Simulation summary

[DFT (r2SCAN)] cubic Fe4 Pd1 Ti1 in F-43m: interband ε_2 at 0.5 eV = 67, interband ε_2 at 0.75 eV = 60, interband ε_2 at 1 eV = 61, interband ε_2 at 1.25 eV = 42, interband ε_2 at 1.5 eV = 42, interband ε_2 at 2 eV = 25
[DFT (r2SCAN)] monoclinic In4 Sn1 in C2/m: interband ε_2 at 3 eV = 5.0, interband ε_2 at 5 eV = 1.0
[DFT (r2SCAN)] orthorhombic Ag4 Ga2 Sr1 in Cmmm: interband ε_2 at 0.5 eV = 35, interband ε_2 at 0.75 eV = 38, interband ε_2 at 1 eV = 35, interband ε_2 at 1.25 eV = 21, interband ε_2 at 1.5 eV = 19, interband ε_2 at 2 eV = 11
[DFT (r2SCAN)] trigonal Ir2 Mg6 Pt1 in P-3m1: interband ε_2 at 0.5 eV = 40, interband ε_2 at 0.75 eV = 42, interband ε_2 at 1 eV = 37, interband ε_2 at 1.25 eV = 30, interband ε_2 at 1.5 eV = 24, interband ε_2 at 2 eV = 16